[r2SCAN] La3NiIn (space group C2/m): nearest neighbours (La–Ni) = 2.68 Å, nearest neighbours (In–In) = 2.92 Å, nearest neighbours (La–In) = 3.26 Å
[r2SCAN] Ba2Pt4SnSb3 (space group P-4m2): nearest neighbours (Pt–Sb) = 2.71 Å, nearest neighbours (Pt–Sn) = 2.71 Å, nearest neighbours (Ba–Pt) = 3.54 Å